Simulation summary

According to Boltzmann equation in r2SCAN+U, CmVO4 in P2_1/c, #14 (temperature: 600) has a mean relative phonon linewidth at 600 K (BTE, r2SCAN+U) of 6.73 % and a coherence fraction κC/κL at 600 K (r2SCAN+U, BTE) of 40.75 %.